Simulation summary

inverse trirutile V₂WO₆, at 600 K by r2SCAN+U → percentage ratio of third-order to harmonic forces under classical thermal sampling 22, four-phonon share of heat-carrying phonon scattering in per cent 9, percentage contribution of tunneling to thermal conductivity 17
BaZn₂(PO₄)₂ (P2₁/c), at 300 K by r2SCAN → percentage ratio of third-order to harmonic forces under classical thermal sampling 14
Rb₂PtS₂ (Immm), at 600 K by r2SCAN+rVV10 → percentage ratio of third-order to harmonic forces under classical thermal sampling 28, four-phonon share of heat-carrying phonon scattering in per cent 17, percentage contribution of tunneling to thermal conductivity 5
Mg₁₄ZnCoO₁₆ (P4/mmm), at 300 K by r2SCAN+U → percentage ratio of third-order to harmonic forces under classical thermal sampling 13, four-phonon share of heat-carrying phonon scattering in per cent 6
Sr₅As₄ (Cmce), at 600 K by r2SCAN+rVV10 → percentage ratio of third-order to harmonic forces under classical thermal sampling 28, four-phonon share of heat-carrying phonon scattering in per cent 11, percentage contribution of tunneling to thermal conductivity 29
Sr₂BiScO₆ (P2₁/c), at 600 K by r2SCAN → percentage ratio of third-order to harmonic forces under classical thermal sampling 22, four-phonon share of heat-carrying phonon scattering in per cent 15, percentage contribution of tunneling to thermal conductivity 29
CdZn₄Te₄S (Imm2), at 300 K by r2SCAN+rVV10 → percentage ratio of third-order to harmonic forces under classical thermal sampling 22, four-phonon share of heat-carrying phonon scattering in per cent 18, percentage contribution of tunneling to thermal conductivity 2
MnIn₂Se₂S₂ (C2), at 600 K by r2SCAN+rVV10 → percentage ratio of third-order to harmonic forces under classical thermal sampling 30, four-phonon share of heat-carrying phonon scattering in per cent 20, percentage contribution of tunneling to thermal conductivity 4